First-principles data

- InAl3Ga4As6Sb2 (Cm): HSE06 hybrid DFT cell volume per atom 25 Å^3/atom
- PbLaO2Br (I4mm): revTPSS formation enthalpy -2.3 eV/atom
- Sr-Pt-Zn compound Sr3Pt3Zn (Cmcm): r2SCAN meta-GGA interband ε2 at 0.5 eV 47, interband ε2 at 0.75 eV 38, interband ε2 at 1 eV 29, interband ε2 at 1.25 eV 18, interband ε2 at 1.5 eV 13, interband ε2 at 2 eV 10
- BaSiO3 (R-3m): r2SCAN meta-GGA density 5.98 g/cm^3, energy above the convex hull of competing phases 256 meV/atom, cohesive energy of the solid 6.03 eV/atom; vs expt.: BaSiO3 (P212121): density = 4.44 g/cm³